Al3Mg4 (space group P63/m) | r2SCAN | zz component of the Al electric-field-gradient tensor in its principal axis system: -0.64 ×10²¹ V/m² | EFG asymmetry (Al): 0.17 | Al quadrupolar coupling magnitude: 2.27 MHz | frequency of the uppermost Al NQR line: 0.678 MHz
MgMnO6W (space group P42nm) | r2SCAN+U | zz component of the Mg electric-field-gradient tensor in its principal axis system: 0.39 ×10²¹ V/m² | EFG asymmetry (Mg): 0.87 | Mg quadrupolar coupling magnitude: 1.89 MHz | frequency of the uppermost Mg NQR line: 0.512 MHz | zz component of the Mn electric-field-gradient tensor in its principal axis system: 1.22 ×10²¹ V/m² | EFG asymmetry (Mn): 0.40
Br2I4PaTl2 (space group C2/m) | r2SCAN+rVV10 | zz component of the Tl electric-field-gradient tensor in its principal axis system: -4.02 ×10²¹ V/m² | EFG asymmetry (Tl): 0.14 | zz component of the I electric-field-gradient tensor in its principal axis system: -7.53 ×10²¹ V/m² | EFG asymmetry (I): 0.23 | I quadrupolar coupling magnitude: 125 MHz | frequency of the uppermost I NQR line: 37.2 MHz
MnNbZr (space group I4mm) | r2SCAN | zz component of the Zr electric-field-gradient tensor in its principal axis system: -6.26 ×10²¹ V/m² | EFG asymmetry (Zr): 0.00 | Zr quadrupolar coupling magnitude: 26.6 MHz | frequency of the uppermost Zr NQR line: 7.99 MHz | zz component of the Nb electric-field-gradient tensor in its principal axis system: 5.93 ×10²¹ V/m² | EFG asymmetry (Nb): 0.00
I6In2LiSc (space group R3) | r2SCAN+rVV10 | zz component of the Li electric-field-gradient tensor in its principal axis system: 0.009 ×10²¹ V/m² | EFG asymmetry (Li): 0.00 | Li quadrupolar coupling magnitude: 0.0085 MHz | frequency of the uppermost Li NQR line: 0.0043 MHz | zz component of the Sc electric-field-gradient tensor in its principal axis system: 0.25 ×10²¹ V/m² | EFG asymmetry (Sc): 0.00
CuF5Sn (space group C2/c) | r2SCAN | zz component of the Cu electric-field-gradient tensor in its principal axis system: -1.84 ×10²¹ V/m² | EFG asymmetry (Cu): 0.66 | Cu quadrupolar coupling magnitude: 9.79 MHz | frequency of the uppermost Cu NQR line: 5.24 MHz | zz component of the Sn electric-field-gradient tensor in its principal axis system: 15.1 ×10²¹ V/m² | EFG asymmetry (Sn): 0.52
Al5BaRh2 (space group Immm) | r2SCAN | zz component of the Ba electric-field-gradient tensor in its principal axis system: 9.17 ×10²¹ V/m² | EFG asymmetry (Ba): 0.61 | Ba quadrupolar coupling magnitude: 52.3 MHz | frequency of the uppermost Ba NQR line: 27.7 MHz | zz component of the Rh electric-field-gradient tensor in its principal axis system: -1.34 ×10²¹ V/m² | EFG asymmetry (Rh): 0.53
NiYZr2 (space group P4mm) | r2SCAN | zz component of the Y electric-field-gradient tensor in its principal axis system: -9.25 ×10²¹ V/m² | EFG asymmetry (Y): 0.00 | zz component of the Ni electric-field-gradient tensor in its principal axis system: -3.37 ×10²¹ V/m² | EFG asymmetry (Ni): 0.00 | Ni quadrupolar coupling magnitude: 13.2 MHz | frequency of the uppermost Ni NQR line: 6.60 MHz
tetragonal F6KRb2Sc | r2SCAN | zz component of the Rb electric-field-gradient tensor in its principal axis system: -3.92 ×10²¹ V/m² | EFG asymmetry (Rb): 0.00 | Rb quadrupolar coupling magnitude: 12.6 MHz | frequency of the uppermost Rb NQR line: 6.32 MHz | zz component of the K electric-field-gradient tensor in its principal axis system: 0.142 ×10²¹ V/m² | EFG asymmetry (K): 0.00
Cl6HPu (space group C2/c) | r2SCAN+rVV10 | zz component of the H electric-field-gradient tensor in its principal axis system: 0.63 ×10²¹ V/m² | EFG asymmetry (H): 0.15 | H quadrupolar coupling magnitude: 0.043 MHz | frequency of the uppermost H NQR line: 0.034 MHz
Zr2Fe2RhIrAl2 (space group P-4m2) | r2SCAN | zz component of the Al electric-field-gradient tensor in its principal axis system: 0.088 ×10²¹ V/m² | EFG asymmetry (Al): 0.78 | Al quadrupolar coupling magnitude: 0.311 MHz | frequency of the uppermost Al NQR line: 0.085 MHz
CuGa2MnPt4 (space group P4/mmm) | r2SCAN | zz component of the Mn electric-field-gradient tensor in its principal axis system: 0.48 ×10²¹ V/m² | EFG asymmetry (Mn): 0.00 | Mn quadrupolar coupling magnitude: 3.80 MHz | frequency of the uppermost Mn NQR line: 1.14 MHz | zz component of the Cu electric-field-gradient tensor in its principal axis system: 0.84 ×10²¹ V/m² | EFG asymmetry (Cu): 0.00
AsGeO4Tl (space group P21/m) | r2SCAN+rVV10 | zz component of the As electric-field-gradient tensor in its principal axis system: -26.5 ×10²¹ V/m² | EFG asymmetry (As): 0.19 | As quadrupolar coupling magnitude: 200 MHz | frequency of the uppermost As NQR line: 100 MHz
InPtTi (space group P-62m) | r2SCAN | zz component of the Ti electric-field-gradient tensor in its principal axis system: -2.79 ×10²¹ V/m² | EFG asymmetry (Ti): 0.99 | Ti quadrupolar coupling magnitude: 16.7 MHz | frequency of the uppermost Ti NQR line: 3.19 MHz | zz component of the In electric-field-gradient tensor in its principal axis system: 10.3 ×10²¹ V/m² | EFG asymmetry (In): 0.04
AcCoGeH (space group P4/nmm) | r2SCAN | zz component of the Ge electric-field-gradient tensor in its principal axis system: 4.14 ×10²¹ V/m² | EFG asymmetry (Ge): 0.28 | Ge quadrupolar coupling magnitude: 19.6 MHz | frequency of the uppermost Ge NQR line: 3.25 MHz | zz component of the H electric-field-gradient tensor in its principal axis system: -0.03 ×10²¹ V/m²
Au4PdZr (space group C2/m) | r2SCAN | zz component of the Zr electric-field-gradient tensor in its principal axis system: 5.95 ×10²¹ V/m² | EFG asymmetry (Zr): 0.05 | Zr quadrupolar coupling magnitude: 25.3 MHz | frequency of the uppermost Zr NQR line: 7.59 MHz | zz component of the Pd electric-field-gradient tensor in its principal axis system: 16.2 ×10²¹ V/m² | EFG asymmetry (Pd): 0.13
Y6CrGe2S14 (space group P1) | r2SCAN | zz component of the Cr electric-field-gradient tensor in its principal axis system: -6.12 ×10²¹ V/m² | EFG asymmetry (Cr): 0.16 | Cr quadrupolar coupling magnitude: 22.2 MHz | frequency of the uppermost Cr NQR line: 11.2 MHz
RhSbAs (space group P21/c) | r2SCAN | zz component of the Rh electric-field-gradient tensor in its principal axis system: -5.38 ×10²¹ V/m² | EFG asymmetry (Rh): 0.80 | zz component of the Sb electric-field-gradient tensor in its principal axis system: -11.7 ×10²¹ V/m² | EFG asymmetry (Sb): 0.96 | Sb quadrupolar coupling magnitude: 154 MHz | frequency of the uppermost Sb NQR line: 40.9 MHz
vanadium disulfate (V(SO4)2) (space group C2/m) | r2SCAN+U+rVV10 | zz component of the V electric-field-gradient tensor in its principal axis system: 7.89 ×10²¹ V/m² | EFG asymmetry (V): 0.31 | V quadrupolar coupling magnitude: 9.92 MHz | frequency of the uppermost V NQR line: 2.10 MHz | zz component of the S electric-field-gradient tensor in its principal axis system: -5.54 ×10²¹ V/m² | EFG asymmetry (S): 0.28
AuPdTiZr (space group P4mm) | r2SCAN | zz component of the Zr electric-field-gradient tensor in its principal axis system: 1.88 ×10²¹ V/m² | EFG asymmetry (Zr): 0.00 | Zr quadrupolar coupling magnitude: 7.98 MHz | frequency of the uppermost Zr NQR line: 2.39 MHz | zz component of the Ti electric-field-gradient tensor in its principal axis system: 1.52 ×10²¹ V/m² | EFG asymmetry (Ti): 0.00
BrMnSbSe2 (space group Pnma) | r2SCAN+rVV10 | zz component of the Mn electric-field-gradient tensor in its principal axis system: -1.45 ×10²¹ V/m² | EFG asymmetry (Mn): 0.77 | Mn quadrupolar coupling magnitude: 11.6 MHz | frequency of the uppermost Mn NQR line: 3.18 MHz | zz component of the Sb electric-field-gradient tensor in its principal axis system: -17.6 ×10²¹ V/m² | EFG asymmetry (Sb): 0.06
BaF6Mg2 (space group P4/mmm) | r2SCAN | zz component of the Ba electric-field-gradient tensor in its principal axis system: -3.96 ×10²¹ V/m² | EFG asymmetry (Ba): 0.00 | Ba quadrupolar coupling magnitude: 22.6 MHz | frequency of the uppermost Ba NQR line: 11.3 MHz | zz component of the Mg electric-field-gradient tensor in its principal axis system: -0.46 ×10²¹ V/m² | EFG asymmetry (Mg): 0.00
YbPd3B (space group Pm-3m) | r2SCAN | zz component of the Pd electric-field-gradient tensor in its principal axis system: -5.62 ×10²¹ V/m² | EFG asymmetry (Pd): 0.03 | Pd quadrupolar coupling magnitude: 89.7 MHz | frequency of the uppermost Pd NQR line: 26.9 MHz | zz component of the B electric-field-gradient tensor in its principal axis system: 0.01 ×10²¹ V/m²
AlB2FeO6 (space group R-3) | r2SCAN+U | zz component of the Fe electric-field-gradient tensor in its principal axis system: -2.92 ×10²¹ V/m² | EFG asymmetry (Fe): 0.00 | zz component of the Al electric-field-gradient tensor in its principal axis system: -0.42 ×10²¹ V/m² | EFG asymmetry (Al): 0.00 | Al quadrupolar coupling magnitude: 1.48 MHz | frequency of the uppermost Al NQR line: 0.445 MHz
BiIn2Pd2 (space group P4/mbm) | r2SCAN | zz component of the Pd electric-field-gradient tensor in its principal axis system: -3.73 ×10²¹ V/m² | EFG asymmetry (Pd): 0.22 | Pd quadrupolar coupling magnitude: 59.5 MHz | frequency of the uppermost Pd NQR line: 17.7 MHz | zz component of the In electric-field-gradient tensor in its principal axis system: -9.59 ×10²¹ V/m² | EFG asymmetry (In): 0.92
Be2BiCl8Cs (space group R-3) | r2SCAN+rVV10 | zz component of the Cs electric-field-gradient tensor in its principal axis system: 4.95 ×10²¹ V/m² | EFG asymmetry (Cs): 0.00 | Cs quadrupolar coupling magnitude: 0.411 MHz | frequency of the uppermost Cs NQR line: 0.088 MHz | zz component of the Bi electric-field-gradient tensor in its principal axis system: -0.40 ×10²¹ V/m² | EFG asymmetry (Bi): 0.00
H3LiRh (space group Pm-3m) | r2SCAN | zz component of the Li electric-field-gradient tensor in its principal axis system: 0.00 ×10²¹ V/m² | zz component of the Rh electric-field-gradient tensor in its principal axis system: 0.00 ×10²¹ V/m² | zz component of the H electric-field-gradient tensor in its principal axis system: 1.62 ×10²¹ V/m² | EFG asymmetry (H): 0.00 | H quadrupolar coupling magnitude: 0.112 MHz | frequency of the uppermost H NQR line: 0.084 MHz
AlTi2 (space group Pnma) | r2SCAN | zz component of the Al electric-field-gradient tensor in its principal axis system: 1.71 ×10²¹ V/m² | EFG asymmetry (Al): 0.96 | Al quadrupolar coupling magnitude: 6.06 MHz | frequency of the uppermost Al NQR line: 1.61 MHz
Rb2BeTiSe4 (space group Fddd) | r2SCAN+rVV10 | zz component of the Rb electric-field-gradient tensor in its principal axis system: 2.39 ×10²¹ V/m² | EFG asymmetry (Rb): 0.56 | Rb quadrupolar coupling magnitude: 7.72 MHz | frequency of the uppermost Rb NQR line: 4.06 MHz | zz component of the Be electric-field-gradient tensor in its principal axis system: -0.075 ×10²¹ V/m² | EFG asymmetry (Be): 0.13
Bi2LaPd8 (space group Immm) | r2SCAN | zz component of the La electric-field-gradient tensor in its principal axis system: -3.77 ×10²¹ V/m² | EFG asymmetry (La): 0.89 | La quadrupolar coupling magnitude: 18.8 MHz | frequency of the uppermost La NQR line: 3.68 MHz | zz component of the Bi electric-field-gradient tensor in its principal axis system: 20.9 ×10²¹ V/m² | EFG asymmetry (Bi): 0.36
Rh4VZn3 (space group Pmmm) | r2SCAN | zz component of the V electric-field-gradient tensor in its principal axis system: 1.85 ×10²¹ V/m² | EFG asymmetry (V): 0.69 | V quadrupolar coupling magnitude: 2.33 MHz | frequency of the uppermost V NQR line: 0.474 MHz
AcAlH6 (space group R-3m) | r2SCAN | zz component of the H electric-field-gradient tensor in its principal axis system: 0.68 ×10²¹ V/m² | EFG asymmetry (H): 0.66 | H quadrupolar coupling magnitude: 0.047 MHz | frequency of the uppermost H NQR line: 0.043 MHz